First-principles data

## Ti<sub>2</sub>MoC<sub>3</sub> (space group Pnma, orthorhombic)
PBEsol results
unit cell volume (Z = 4): 238.0 Å³
volume per atom: 9.918 Å³

## In<sub>4</sub>Al<sub>2</sub>NAs<sub>5</sub> (space group Pm, monoclinic)
HSE06 results
unit cell volume: 288.4 Å³
number of atoms in the cell: 12